Al4N2PAs (Cm) by DFT-PBEsol => unit-cell volume (Z = 2) 246.7 Å³
AlTi5ZrAs2 (Amm2) by hybrid DFT (HSE06) => unit-cell volume 305.3 Å³, number of atoms in the cell 18
Rh5MgScP2 (P4/mmm) by DFT (r2SCAN) => unit-cell volume (9 atoms) 131.7 Å³
ilmenite-type cadmium metastannate by DFT-PBE => unit-cell volume (hexagonal axes, Z = 6) 413.7 Å³
In11Ta5 (P4mm) by MACE-MPA-0 (machine-learned potential) => unit-cell volume (16 atoms) 332.3 Å³
Mn2V (I4/mmm) by DFT (r2SCAN) => unit-cell volume 67.63 Å³, number of formula units Z 2
MoSSe (Imm2) by MACE-MPA-0+D3(BJ) (machine-learned potential) => unit-cell volume (24 atoms) 453.0 Å³
chromium (Cr) (Im-3m) by BEEF-vdW => unit-cell volume (2 atoms) 24.10 Å³, volume per atom 12.05 Å³
Ti5SeS3 (Cm) by DFT-PBEsol => unit-cell volume (18 atoms) 292.6 Å³, volume per atom 16.25 Å³
Ga6ScYN8 (C2/m) by DFT (r2SCAN) => unit-cell volume (Z = 2) 336.3 Å³
Sn2Au2InCu (R3m) by hybrid DFT (HSE06) => unit-cell volume (hexagonal axes) 401.5 Å³, number of atoms in the cell 18, volume per atom 22.31 Å³
germanium arsenide (GeAs) (P-4) by r2SCAN+D4 => unit-cell volume (Z = 9) 415.4 Å³, volume per atom 23.08 Å³
Ag3Au (P6_3/mmc) by DFT (r2SCAN) => unit-cell volume (Z = 2) 139.1 Å³
Cu2Cd2PAs (P-6m2) by DFT (LDA) => unit-cell volume 100.6 Å³, number of formula units Z 1
zinc-blende ZnTe by DFT-PBE => unit-cell volume 236.2 Å³, number of atoms in the cell 8, volume per atom 29.52 Å³
Ru3Co2 (P-3m1) by DFT-PBEsol => unit-cell volume (Z = 2) 122.2 Å³